Computed values

1. Mg2PN3 in Cmc2_1, no. 36: HSE06 hybrid DFT volume of the conventional unit cell 256.8 Å³, number of atoms in the cell 24
2. NbV2TiO8 in Cmm2, no. 35: PET-OMat-S (machine-learned potential) conventional cell volume 265.7 Å³, number of formula units Z 2
3. CaMgAsI in Pmm2: PBE+D3(BJ) conventional cell volume (Z = 1) 143.8 Å³
4. SnMnSr2O6 in I4/m, no. 87: SOGGA unit cell volume 239.2 Å³, number of atoms in the cell 20
5. dimanganese nitride (Mn2N) in P4/nmm, no. 129: GGA-PBE volume of the conventional unit cell (Z = 2) 59.46 Å³
6. Al2GaInS6 in R3, no. 146: MACE-MPA-0 (machine-learned potential) unit cell volume (hexagonal axes) 569.9 Å³, number of formula units Z 3
7. ordered Hf0.25Zr0.5Ti0.25Se2 in P-4m2, no. 115: r2SCAN meta-GGA unit cell volume 280.8 Å³, number of atoms in the cell 12, volume per atom 23.40 Å³
8. Al2BaPo4 in I422, no. 97: GGA-PBEsol volume of the unit cell (14 atoms) 508.5 Å³
9. Mn2FeCoHfZrSi4 in P2: r2SCAN+rVV10 unit cell volume (Z = 1) 140.2 Å³
10. RuAs4 in P2_1/c, no. 14: r2SCAN meta-GGA unit cell volume 188.8 Å³, number of atoms in the cell 10
11. rock-salt InN in Fm-3m: CHGNet 0.3.0 (machine-learned potential) cell volume V 105.6 Å³, number of formula units Z 4
12. cubic BAs in F-43m: SevenNet-l3i5 (machine-learned potential) cell volume (8 atoms) 112.0 Å³
13. CuPt2Co in P-6m2, no. 187: GGA-PBE conventional cell volume 55.34 Å³, number of atoms in the cell 4
14. PdPrKO3 in C2/m, no. 12: r2SCAN meta-GGA unit cell volume 379.0 Å³, number of atoms in the cell 24
15. CaHfCu2 in P4/mmm: AM05 unit-cell volume (Z = 1) 74.54 Å³
16. Zr2GeSiO8 in P3: GGA-PBEsol volume of the conventional unit cell 287.8 Å³, number of formula units Z 1, volume per atom 23.99 Å³
17. Pd7Mn3 in C2/m, no. 12: r2SCAN meta-GGA conventional cell volume 297.8 Å³, number of atoms in the cell 20, volume per atom 14.89 Å³
18. Zn6CuPtBa2 in Fm-3m, no. 225: r2SCAN meta-GGA unit cell volume 900.1 Å³, number of formula units Z 4, volume per atom 22.50 Å³
19. Heusler MnCo2Ge: vdW-DF2 unit cell volume (Z = 4) 202.4 Å³
20. L12 Pt3Co: r2SCAN+rVV10 volume of the unit cell (Z = 1) 57.30 Å³
21. MoInF6 in Imma, no. 74: r2SCAN meta-GGA unit-cell volume (32 atoms) 677.8 Å³
22. OsBi6O12 in R-3: GGA-PBEsol cell volume (hexagonal axes) 843.5 Å³, number of atoms in the cell 57
23. Rh6CrV in P4/mmm, no. 123: r2SCAN meta-GGA unit-cell volume 108.2 Å³, number of formula units Z 1
24. Ca6SO2Cl6 in P-31m: SevenNet-l3i5+D3(BJ) (machine-learned potential) volume of the conventional unit cell 334.6 Å³, number of atoms in the cell 15, volume per atom 22.30 Å³